Simulation summary

We ran the RPA on formation and cohesion (on r2SCAN's orbitals) on Al2BaSb2O7 [R32] and found that its RPA formation energy is -2.59 eV/atom and its E_coh (RPA) is 5.16 eV/atom.

We ran EAM (force field) on NiPt2Fe [P4/mmm] (remark: without LO-TO splitting) and found that its highest phonon wavenumber at q = 0 (without LO–TO splitting) is 240 cm-1.

We ran r2SCAN+SOC on Mn2Ca2O2SeS [Cm] and found that its magnetic anisotropy constant K is 0.088 MJ/m³ and its E_MCA is 0.042 meV per magnetic atom.

We ran r²SCAN on FeMg2CaH8 [P-3m1] and found that its ratio of bulk to shear moduli (K/G) is 1.16, its compressional wave velocity is 7.28 km s⁻¹, its transverse speed of sound is 4.61 km s⁻¹, its mean sound speed is 5.07 km s⁻¹, its Debye temperature T_D is 733 K and its minimum lattice thermal conductivity is 2.2 W/m·K.

When α-CF4 ((001) in-plane biaxial strain of +0.5%) is calculated with GW (G₀W₀@r2SCAN), the calculated smallest valence-to-conduction band gap at the same k-point is 14.67 eV.

We ran r2SCAN+U on Ni5O8 [C2/m] and found that its rms vibrational amplitude of Ni in the a direction at 298 K is 0.062 angstrom, its rms displacement of Ni along the b axis at 298 K is 0.053 angstrom, its root mean square atomic displacement (Ni, ∥ c, 298 K) is 0.060 angstrom, its rms vibrational amplitude of O in the a direction at 298 K is 0.071 angstrom, its rms displacement of O along the b axis at 298 K is 0.064 angstrom and its root mean square atomic displacement (O, ∥ c, 298 K) is 0.068 angstrom.

When P42/mnm GeO2(100) on Ama2 Sr2GeSe4(010) is calculated with r2SCAN+rVV10 with HSE06 band edges, the valence band offset ΔE_v (positive if lower in Sr2GeSe4) is -2.42 eV and the conduction band offset ΔE_c (positive if lower in Sr2GeSe4) is -1.30 eV.

We ran r2SCAN+U on RbFeSiO4 [P21/c] and found that its incompressibility is 42 GPa.

When SrIr2Sb2 [P4/nmm] is calculated with r²SCAN, the net spin moment with SOC is 0.21 μB per formula unit.

We ran r²SCAN on ZnLaGe [I41md] and found that its magnitude of C_Q(Zn) is 7.82 MHz, its highest pure quadrupole resonance frequency of zinc is 2.31 MHz, its main component V_zz of the EFG tensor at Ge is -5.49 ×10²¹ V/m², its Ge-site field-gradient asymmetry parameter is 0.32, its magnitude of C_Q(Ge) is 26.0 MHz and its highest pure quadrupole resonance frequency of germanium is 4.30 MHz.

We ran r2SCAN+rVV10 on Nb2S9 [P-1] (temperature: 300 K) and found that its median group speed of heat-carrying modes in the direction of poorest heat conduction is 1.3 km s⁻¹ and its median relaxation time of heat-carrying phonons along the lowest-κ direction is 20 ps.

When half-Heusler CoHfSb is calculated with HSE06+D3, the enthalpy of formation is -0.71 eV/atom.

When NiPt2CoFe2 [P4mm] is calculated with PBEsol+DMFT, the max. long-lived d moment (PM state) is 2.617 μB and the max. d-shell μ_inst is 2.838 μB.

We ran r2SCAN+rVV10 on GaHg3Mg4 [P4/mmm] and found that its enthalpy of formation is -0.20 eV/atom.

We ran HSE06 on AsTeO5 [C2/c] and found that its calculated E_g is 0.00 eV.

We ran r²SCAN on Ag2Mn2GeS6 [C2/m] (remark: without LO-TO splitting) and found that its highest phonon wavenumber at q = 0 (without LO–TO splitting) is 349 cm-1.